Mn3Pd6Sn in C2/m / r2SCAN / net spin moment 0.01 μB/atom
phosphophyllite (Zn₂Fe(PO₄)₂·4H₂O), (101̄) surface plane, H-terminated, with a half-occupied layer of H and H beneath / r2SCAN+U / theoretical E_gap at the surface 2.76 eV
NpO₃Ra in No. 74 / r2SCAN shifted to the HSE06 gap / direct-transition absorption onset at α = 1 × 10⁴ cm⁻¹ 3.85 eV / theoretical E_onset − Eg 0.21 eV / direct-transition absorption onset at α = 10 × 10⁴ cm⁻¹ 4.91 eV / optical absorption coefficient for vertical transitions at a wavelength of 589 nm 0.00 per μm / ideal solar cell efficiency for a 0.5 μm thick absorber with direct absorption only 0.2 %
BeCd₄Se₅ in No. 82, Cd vacancy defect (VCd), in the growth that favours it most / r2SCAN+rVV10 with HSE06 band edges (remark: further charges may be stable) / ΔHf (EF = E_VBM + Eg/2) 1.56 eV
AlNbTiW in No. 216, neutral antisite W on the Ti sublattice (WTi), 32-atom cell / r2SCAN-L / DOS near EF (about ±0.4 eV) 0.784 states/eV per atom
(100)-oriented ordered Cd₀.₅Hg₀.₅S surface in No. 33, 14.3 Å film / HSE06 / theoretical band gap Eg 1.67 eV
Mn₄N in No. 221, -1.6% uniaxial strain along [111] / r2SCAN / DOS near EF (about ±0.2 eV) 0.842 states/eV per atom / spin polarization ratio near the Fermi energy -59.65 % / largest single-site spin moment (m_max) 3.961 Bohr magnetons [lab value: unstrained Mn4N (perovskite type, Pm-3m): ordered moment = 3.85 μB (for Mn, Mn(e) site, antiparallel to Mn(f))]
Fe₃S₂Sn₂ in No. 166 / r2SCAN + SOC / magnetization due to electron spin 0.71 T